Crystal	Symmetry	System	Functional	Result	measured
Li2TaNbO6	R-3	-	GGA-PBEsol	average electronic part of the relative permittivity 5.906; n∞ (orientational average) 2.430; optical birefringence (extraordinary minus ordinary) 0.111	-
F6 Li1 Ni1 V1	P4_2nm	-	GGA-PBE	mean atomic volume 11.2 Å3/atom	-
ordered MoSe1.75S0.25	R3m	nanosheet, 1 layer	PBE+D3(BJ)	energy of cleavage 0.55 J m-2	-
Ba1 Tl2	Imma	-	the RPA on formation and cohesion (on PBEsol's orbitals)	ACFDT-RPA formation energy -0.43 eV per atom; RPA atomization energy per atom 2.44 eV per atom	-
Ba1 O2 Zn1	P3_121	-	r²SCAN	electronic dielectric constant 3.89	-
In2 Se2 Te1	Cm	-	GGA-PBE	E_f -0.44 eV per atom	-
B1 Li1 N2 Na2	P4_2/mnm	-	HSE06	calculated smallest direct band-gap energy Eg,dir 3.25 eV	-
rock-salt InTe	-	-	GGA-PBEsol	bulk modulus B 49 GPa	bulk modulus = 69.7 GPa (6-coordinate)